First-principles data

Task: estimate the PBEsol result for Cs3SbTe3 [R3m, no. 160].
Answer: hole conductivity effective mass (directional harmonic mean) 1.144 m_e, arithmetic mean of the Voigt and Reuss shear moduli 6.42 GPa, E_Hill 16.20 GPa, stiffness matrix element C11 17.35 GPa and stiffness matrix element C12 5.14 GPa

Task: estimate the r2SCAN+rVV10 result for BaSeS2 [P-421m] (at 600 K).
Answer: a-axis κ_ph within one 100 nm crystallite 0.85 W/mK, intragrain lattice thermal conductivity along b for a grain size of 100 nm 0.85 W/mK and phonon thermal conductivity in the c direction inside one 100 nm grain 0.83 W/mK

Q: What does r2SCAN+SOC give for electrons in rhombohedral Sb2Te3 [R-3m] (remark: The undoped crystal's own electrons and holes change the coefficient by 10 μV/K or more up to 10¹⁸ per cm³ at 300 K, up to 10¹⁹ at 600 K and up to 10²⁰ at 900 K, and the second set's often at heavier doping and lower temperature too. Those values, of which some even have their sign reversed, hang on the gap, and on giving electrons and holes the same relaxation time. r2SCAN usually makes a gap too narrow. HSE06 gives these bands a gap of 0.04 eV)?
A: The thermoelectric power at 900 K and a carrier density of 1e+18 cm⁻³ is 34 μV/K, the thermoelectric power at 900 K and a carrier density of 1e+20 cm⁻³ is -155 μV/K and the thermoelectric power at 900 K and a carrier density of 1e+21 cm⁻³ is -115 μV/K.

Task: estimate the HSE06 result for Cs2ZnSnTeSe3 [Cm, no. 8].
Answer: ΔE_f -0.89 eV/atom